Calculated properties

- Y6SbTe3Se2 (space group C2/m): r²SCAN+rVV10 colour CIELAB (L*) 54, colour CIELAB (a*) 11, colour CIELAB (b*) 1, colour CIELAB (C*) 11
- Tl3V2F7 (space group I4/mmm, No. 139): HSE06 sizes of the largest moments within atomic spheres (V) 2.25 μB